r2SCAN meta-GGA run on U-Pt-Ga compound UPt6Ga in P4/mmm finished: unit cell volume (Z = 1) = 131.5 Å³